{"formula": "orthorhombic CdPtO3", "sg": "Cmcm", "case": "temperature: 300", "xc": "Boltzmann equation in PET-MAD, on a structure that the potential relaxed and DFT didn't", "average phonon thermal conductivity at room temperature from Boltzmann transport with an ML potential [W/mK]": 14.58, "largest eigenvalue of the κl tensor at room temperature (MLIP + BTE) [W/mK]": 25.70, "MLIP-BTE phonon thermal conductivity at room temperature, minimised over all directions [W/mK]": 4.90, "anisotropy factor κ_lat(max)/κ_lat(min) at room temperature from the BTE with MLIP force constants": 5.25, "MLIP-BTE average κ_lat at room temperature with no isotope scattering [W/mK]": 14.88, "mean frequency-normalised phonon linewidth at room temperature from MLIP-based Boltzmann transport [%]": 0.99}